Within r2SCAN, the (Ti_Si–H_i) defect complex in 4H-silicon carbide (space group #186) is found to have a transition level above valence band (+1/-1) of 1.43 eV.
O vacancy in LaCuOSe (space group P4/nmm) was studied in r²SCAN with HSE06 band edges (remark: further charges may be stable), where its transition level above valence band (+2/+1) equals 0.94 eV, its transition level below conduction band (+2/+1) equals 1.78 eV, its transition level above valence band (+1/0) equals 1.91 eV and its transition level below conduction band (+1/0) equals 0.80 eV.